Calculated properties

Sb2SnSe5 [P1] / GLLB-SC / electron effective mass m*: 0.78 m_e
monoclinic Cs2 O4 Rb2 Th1 [C2/m] / r2SCAN+D4 / electron effective mass m*: 0.56 m_e
tetragonal Ba3 In2 O6 [I4/mmm] / HSE06 with spin-orbit coupling where it matters, over all directions / electron effective mass m*: 0.39 m_e
KCe2N3 [P63/mmc] / r²SCAN / electron effective mass m*: 12.00 m_e
orthorhombic Hg3 Pb2 S4 Se1 [Imm2] / PBEsol / electron effective mass m*: 0.33 m_e
C6H6O7 [P212121], at 2 GPa / rVV10 (remark: doubtful) / electron effective mass m*: 5.19 m_e
h-DyMnO<sub>3</sub> / r2SCAN+U / electron effective mass m*: 1.00 m_e
rhombohedral As1 B4 P2 Sb1 [R3m] / r2SCAN+D4 / electron effective mass m*: 0.31 m_e
tetragonal Cl1 Cs1 Li2 Te1 [I4mm] / r2SCAN+rVV10 / electron effective mass m*: 0.49 m_e
triclinic C<sub>10</sub>H<sub>13</sub>ClN<sub>3</sub>O<sub>3</sub>P [P-1] / r2SCAN+rVV10 / electron effective mass m*: 9.10 m_e
triclinic As10 P2 Ru3 [P-1] / r²SCAN / electron effective mass m*: 0.38 m_e
Ca2Pt3O8 [R-3m] / r²SCAN / electron effective mass m*: 1.70 m_e